First-principles data

Calculations on orthorhombic ZnPt3Ca3 [Cmcm, orthorhombic] with r2SCAN yield a shear modulus of 32.0 GPa, a Young's modulus of 84.4 GPa, a Poisson ratio of 0.32, a density of 8.44 g/cm³, a hydrostatic bulk modulus of 78.3 GPa and a universal anisotropy index of 0.13.
Calculations on cubic RhScBa2O6 [Fm-3m, cubic] with r2SCAN yield a bulk modulus of 158 GPa.
With PBEsol, we obtain for tetragonal PtK2F4 [P4/mmm, tetragonal] (remark: doubtful) an electron effective mass of 2.08 electron masses.
With HSE06, we obtain for tetragonal Sn2InMgBa [I-4m2, tetragonal] (remark: without LO-TO splitting) a highest zone-center phonon of 200 cm⁻¹.
Calculations on Zr on La's site in amorphous La2O3 (mean over sites) with HSE06 (remark: this method missed its lab check; a learned potential made the glass; only 1 of 5 sites gave a value) yield a vertical level above valence band (charge -1 to 0) of 3.15 eV and a vertical level below conduction band (charge -1 to 0) of 1.66 eV.
With r2SCAN0, we obtain for hexagonal perovskite MgBa3Sb2O9 a computed band gap of 6.37 eV.
Calculations on orthorhombic Cu6Mg6Ca [Immm, orthorhombic] with r2SCAN yield a bulk modulus of 69 GPa.
Calculations on monoclinic AlInZnTe2Se2 [C2, monoclinic] with r2SCAN+rVV10 yield an electron density of states mass of 0.20 m_e, an effective density of conduction states at 300 K of 2.2e+18 per cm³, a distance to the next conduction band of 0.62 eV, a hole mass of 0.42 m_e, a hole density of states mass of 2.1 m_e and an effective density of valence states at 300 K of 7.6e+19 per cm³.
With r2SCAN, we obtain for ScZrIn2 [P4/mmm] a site moments (Sc) of 0.43 μB.
With r2SCAN+rVV10, we obtain for amorphous Ga16.9In13.6Zn11.9O57.6 (remark: a learned potential made the glass) a density of 5.827 g/cm³, a Young's modulus of 105.364 GPa, a mean coordination of the cations of 4.768, a mean bond length of 2.008 Å and a formation energy of -1.808 eV/atom.
Calculations on CrRh7 [Fm-3m] with r2SCAN yield a formation energy of -0.09 eV per atom.
With r2SCAN, we obtain for orthorhombic PdW3B3 [Cmcm, orthorhombic] a colour CIELAB (L*) of 79, a colour CIELAB (a*) of -2, a colour CIELAB (b*) of 2 and a colour CIELAB (C*) of 2.
Calculations on substitutional iron on the gallium site adjacent to the hydrogen interstitial (Fe_Ga–H_i) in monoclinic gallium sesquioxide with r2SCAN yield a binding energy (positive if they attract) (Fe_Ga(+1) + H_i(+1) → Fe_Ga–H_i(+2)) of -0.39 eV, a binding energy (positive if they attract) (Fe_Ga(0) + H_i(+1) → Fe_Ga–H_i(+1)) of 0.04 eV and a binding energy (positive if they attract) (Fe_Ga(-1) + H_i(+1) → Fe_Ga–H_i(0)) of 0.66 eV.
Calculations on La12Ni6Si [Im-3] with r2SCAN yield an absorption of a small sphere in water (400 to 700 nm) of 18 μm²/μm³ and an absorption of a small sphere in water (700 to 1350 nm) of 4.8 μm²/μm³.
With r2SCAN, we obtain for A15 GaMo3 [Pm-3n, cubic] an elastic constant (C11) of 454 GPa, an elastic constant (C12) of 138 GPa and an elastic constant (C44) of 110 GPa.
With r2SCAN, we obtain for K2CuIrH6 [P-3m1] (+1% biaxial strain in the (0001) plane) an energy relative to the unstrained cell of 0.481 meV/atom and a mean in-plane stress, positive in tension of 0.543 GPa.